## tin tungstate (No. 11)
r2SCAN+rVV10 results
volume of the conventional unit cell: 212.0 Å³
number of atoms in the cell: 12

## Ba₂IrCuGa₆ (No. 166)
DFT (r2SCAN) results
volume of the conventional unit cell (hexagonal axes): 662.1 Å³
number of formula units Z: 3
volume per atom: 22.07 Å³